Formula, Space group, Case, Functional, Result
Ce2NCl3, Ibam, -, r2SCAN+U, Cl 3p PDOS per atom integrated over occupied states 5.4; centroid of the occupied Cl 3p PDOS (E_VBM = 0) -4.28 eV
Ba2SiSe4, P21/m, electrons, HSE06+SOC, maximum PF/τ at 300 K 10 ×10¹⁰ W/(m K² s); maximum PF/τ at 600 K 22 ×10¹⁰ W/(m K² s); maximum PF/τ at 900 K 33 ×10¹⁰ W/(m K² s)
(111)-oriented Mn3Rh surface, Pm-3m, 8.2 Å thick film, hybrid DFT (HSE06), electronic density of states near the Fermi level (within about 0.2 eV) 0.762 states/eV per atom
Pt4B, P4/nmm, -, DFT (r2SCAN), density of states at the Fermi level with spin-orbit coupling 0.55 per eV per atom; atomization energy per atom with SOC 5.46 eV/atom
V4Mn2Ga3C3, C2/c, -, DFT (r2SCAN), μ_0M_s 0.44 T; DOS spin polarization at EF -31 %
GeAs4Se8, F-43m, n-type conduction, HSE06+SOC, Seebeck coefficient at 600 K and a carrier concentration of 1e+18 cm⁻³ -509 μV/K; Seebeck coefficient at 600 K and a carrier concentration of 1e+19 cm⁻³ -314 μV/K; Seebeck coefficient at 600 K and a carrier concentration of 1e+20 cm⁻³ -143 μV/K; Seebeck coefficient at 600 K and a carrier concentration of 1e+21 cm⁻³ -37 μV/K
CsRb3Zn2Sn2, Pm, -, DFT (LDA), cell volume per atom 35.6 A^3/atom
Hf6ZnIn2, P-62m, -, DFT (r2SCAN), Re(ε) at 633 nm -2.3; ε2 at 633 nm 24
Ba2Pd6GeSb, C2/m, -, DFT (r2SCAN), density of states at the Fermi level 0.42 per eV per atom
Sc2Ni3Ge, R-3m, -, DFT (r2SCAN), R(450 nm) 45 %; R(550 nm) 53 %; R(633 nm) 54 %; R(650 nm) 55 %
Si2H7NS, Cc, -, r2SCAN+rVV10, effective mass of electrons 0.68 m0
BaZnAsF, P4/nmm, -, r2SCAN shifted to the HSE06 gap, long-wavelength refractive index 2.68; high-frequency dielectric constant ε∞ 7.16; index of refraction at 589 nm 2.98; long-wavelength Δn 0.267; optical anisotropy Δn (589 nm) 0.437; optical absorption edge at 1 μm⁻¹ (direct transitions only) 2.58 eV